Calculated properties

At the r²SCAN level, Gd5O4(SeO3)2Cl3 [C2/m] shows a m_e* of 8.20 m_e.
At the r²SCAN level, NiRh4CuAl2 [#123] shows a Ni–Rh nearest-neighbor distance of 2.55 angstrom, a Rh–Al nearest-neighbor distance of 2.55 angstrom and a Rh–Cu nearest-neighbor distance of 2.57 angstrom.
According to GLLB-SC, BaSiSe3 [#12] has a calculated minimum direct band gap of 4.184 eV.
At the r²SCAN level, CsHgPdF5 [#74] shows a mean Bader effective charge Q_B of Cs of 0.94 e, a mean Bader effective charge Q_B of Hg of 1.33 e, a mean Bader effective charge Q_B of Pd of 1.09 e and a mean Bader effective charge Q_B of F of -0.67 e.
At the r2SCAN+U shifted to the HSE06 gap level, CrSnSbO6 [#102] shows an absorption threshold for vertical transitions at α = 1 μm⁻¹ of 4.55 eV, a calculated absorption threshold measured from the band-gap energy of 0.98 eV, an absorption threshold for vertical transitions at α = 10 μm⁻¹ of 5.14 eV, a linear absorption coefficient (direct transitions, 589 nm) of 0.00 per μm and a theoretical maximum power conversion efficiency of a 0.5 μm thick solar cell from direct absorption of 0.0 %.
At the r²SCAN level, La2RuCu2 [C2/m] shows a main component V_zz of the EFG tensor at Ru of -10.6 ×10²¹ V/m², an asymmetry parameter of the electric field gradient at Ru of 0.63, a Ru quadrupolar coupling magnitude of 118 MHz and a highest-frequency Ru NQR line of 33.1 MHz.
According to r²SCAN, a F–N defect pair (F(O)–N(O)) in C-type yttrium(III) oxide has a lowest calculated energy vs. the NN pair (charge 0, separation 3.93 Å) of 0.09 eV, a lowest calculated energy vs. the NN pair (charge 0, separation 4.24 Å) of 0.04 eV, a lowest calculated energy vs. the NN pair (charge 0, separation 4.55 Å) of 0.03 eV, a lowest calculated energy vs. the NN pair (charge 0, separation 4.57 Å) of 0.02 eV, a lowest calculated energy vs. the NN pair (charge 0, separation 4.67 Å) of 0.15 eV and a lowest calculated energy vs. the NN pair (charge 0, separation 4.87 Å) of 0.18 eV.
At the HSE06 level, KGdMgTe3 [#63] shows a calculated E_g^dir of 2.40 eV and a calculated energy gap including spin-orbit interaction of 1.99 eV.